First-principles data

Calculations on MgZrCuAg in F-43m with DFT (r2SCAN) yield an E_f of -0.13 eV atom⁻¹.

Calculations on Nb2H in C222 with vdW-DF-cx yield an E_f of -0.20 eV atom⁻¹.

With r2SCAN+rVV10, we obtain for tetragonal Cu₂AlBSe₄ in #82 an E_f of -0.45 eV atom⁻¹.

With DFT (r2SCAN), we obtain for cubic Y₆Mg₂₃Bi in #225 an E_f of -0.15 eV atom⁻¹.

With r2SCANh, we obtain for monoclinic LaTaO₄ an E_f of -3.55 eV atom⁻¹.

With DFT (r2SCAN), we obtain for orthorhombic Sc₆FeAg₂ in #38 an E_f of -0.08 eV atom⁻¹.

With DFT (r2SCAN), we obtain for LaNiGeSi2 in I4mm an E_f of -0.64 eV atom⁻¹.

With DFT (r2SCAN), we obtain for tetragonal LaNi₄Ga₈ in #139 an E_f of -0.42 eV atom⁻¹.

Calculations on Na2MgCl4 in Pbam with DFT (r2SCAN) yield an E_f of -2.12 eV atom⁻¹.

Calculations on MnFe2B4 in Immm with DFT (r2SCAN) yield an E_f of -0.27 eV atom⁻¹.

Calculations on Zr4GaC2Sb in P-6m2 with DFT (r2SCAN) yield an E_f of -0.86 eV atom⁻¹.

With PET-MAD-S 1.6 (machine-learned potential), we obtain for tetragonal LaAuSe in #129 an E_f of -1.30 eV atom⁻¹.

With DFT (r2SCAN), we obtain for monoclinic Ta₃FeCo₈ in #12 an E_f of -0.06 eV atom⁻¹.

Calculations on tetragonal CsBaBi in #129 with DFT (r2SCAN) yield an E_f of -0.89 eV atom⁻¹.

Calculations on monoclinic La₃NiIn in #12 with DFT (r2SCAN) yield an E_f of -0.38 eV atom⁻¹.

Calculations on YCu2Sn in Fm-3m with r2SCAN-L yield an E_f of -0.34 eV atom⁻¹.